Calculated properties

Compound	Space group	System	Functional	Remark	Result	expt.
Rb2Cd2SSe2	No. 12	neutral sulfur antisite on the selenium site, 28-atom supercell, referenced to the pure elements	LDA	doubtful: it includes the strain energy of another functional's geometry	formation energy -0.1 eV	-
CrWO4	No. 2	-	r²SCAN	-	magnetic moment 0.5 μB per atom	-
triclinic IrTe2	P-1	-	r2SCAN+rVV10	-	mean Bader charge (Ir) -0.41 e; mean Bader charge (Te) 0.20 e	-
GaPbIO6	No. 149	+0.5% (0001) biaxial strain	G0W0+BSE	-	binding energy of the lowest direct exciton 0.526 eV; energy of the lowest bright exciton 4.232 eV; refractive index at 589 nm with excitons 2.019	-
cesium monofluorophosphate	No. 62	-	r²SCAN	-	elastic constant (C44) 11.4 GPa; elastic constant (C55) 11.3 GPa; elastic constant (C66) 7.0 GPa	-
Pd	Fm-3m	+3.6% uniaxial strain along [110]	r²SCAN	-	density 11.77 g/cm³; mean distance to the nearest neighbour 2.747 Å; shortest distance from Pd to its first shell of neighbours 2.747 Å; longest distance from Pd to its first shell of neighbours 2.863 Å; mean transverse strain -1.426 %	unstrained Pd (Fm-3m): density = 12 g/cm³ (at STP)
Fe6ZnGe6	No. 191	-	r²SCAN	-	nearest neighbours (Fe–Ge) 2.49 Å; nearest neighbours (Zn–Ge) 2.64 Å	-
Y4As3S	No. 139	-	r²SCAN	-	field gradient Vzz (S) -0.30 ×10²¹ V/m²; field gradient's asymmetry (S) 0.00; quadrupole coupling size (S) 0.508 MHz; highest NQR line (S) 0.254 MHz	-
Ag2CoGaF7 weberite	-	-	HSE	-	sizes of the largest moments within atomic spheres (Co) 2.64 μB	-
CaYSi3	No. 63	-	r²SCAN	-	resistivity times mean free path along worst axis 24.5 ×10⁻¹⁶ Ω m²	-
Ag(001) on BaO-ended BaZrO3(001) (cubic perovskite structure)	-	-	r2SCAN+rVV10 with HSE06 band edges	-	electron barrier 2.12 eV	-
platinum diselenide	No. 166	-	r2SCAN and r2SCAN+rVV10	-	electronic permittivity 14.4; ionic permittivity 0.68; refractive index 3.80; birefringence 1.123; reflectance below the gap 0.340; electronic polarisability 13.3 Å³ per formula unit	-
V7Co	No. 200	-	HSE	-	density of states within about 0.2 eV of the Fermi level 0.621 states/eV per atom	-
IrP2O7	No. 2	-	r²SCAN	-	Neel temperature 16 K; mean field temperature 29 K; Curie Weiss temperature 1.6 K; magnon bandwidth 21 meV; fastest magnon speed 4.1 km/s; slowest magnon speed 2.0 km/s	-
Ca5Cu2N4	No. 130	-	HSE	-	theoretical band gap 1.2 eV	-
CaPdAlSi2	No. 119	+3.6% equibiaxial strain in (100), other strain components zero	GGA-PBEsol	-	lowest optical phonon at the zone centre (negative if imaginary) 69.17 cm⁻¹	-